Computed values

According to PET-OMAD-S (machine-learned potential), ZnPb2S2Te (I4mm) has a unit cell volume (12 atoms) of 329.6 Å³ and a volume per atom of 27.47 Å³.

At the GGA-PBEsol level, AlIn3N4 (P3m1) shows a volume of the unit cell (8 atoms) of 113.7 Å³.